Computed values

Cr3Ru4Zn (space group Im-3m) by DFT-r2SCAN => cell volume 212.6 Å³, number of atoms in the cell 16, volume per atom 13.29 Å³
tetragonal Bi$_2$BrO$_4$Y (space group P4/mmm, tetragonal) by DFT-r2SCAN => cell volume 139.3 Å³, number of formula units Z 1